When cubic YZr₃N₄ in Pm3̄m, No. 221 is calculated with r2SCAN, the bulk modulus is 239 GPa.